With MS0, we obtain for Fe3Mg2Ge [R-3m, no. 166] (remark: other calculations of this phase find no net moment) a net moment of 6.03 μB/formula unit.
With r²SCAN+U, we obtain for NaCo2As3O10 [P-1] a magnetic moment of 0.00 μB/formula unit.
With DFT-r2SCAN, we obtain for Al5CuHf2 [P4/mmm, no. 123] a magnetic moment of 0.00 μB/formula unit.
With DFT-r2SCAN, we obtain for In5ReCe [P4/mmm, no. 123] (remark: another spin order may be lower) a total magnetic moment per formula unit of 1.02 μB.
Calculations on CuCr2O8H2 [P2_1/c, no. 14] with r²SCAN+U+rVV10 yield a magnetic moment of 0.00 μB/formula unit.
Calculations on AmLaBr4 [C2/c, no. 15] with r²SCAN+rVV10 yield a magnetic moment of 0.00 μB per formula unit.
Calculations on MoSrF6 [Fm-3m, no. 225] with r²SCAN+SOC (remark: other calculations of this phase find no net moment) yield a magnetic moment of 2.00 μB/formula unit.
With DFT-r2SCAN, we obtain for Li2PtGa [F-43m] a net magnetic moment of 0.00 μB per formula unit.
With DFT-HSE06, we obtain for RuCoAl [Cmcm] (remark: another spin order may be lower) a magnetic moment of 2.86 μB/formula unit.
Calculations on SnCo2Cr [Fm-3m, no. 225] with optB86b-vdW (remark: another spin order may be lower) yield a total spin moment per formula unit of 4.01 μB.
With DFT-r2SCAN, we obtain for Be2HgF6 [C2/c, no. 15] a total magnetic moment per formula unit of 0.00 μB.
Calculations on Mn4ScBaO7 [C2, no. 5] with DFT-r2SCAN yield a magnetic moment per formula unit of 0.00 μB.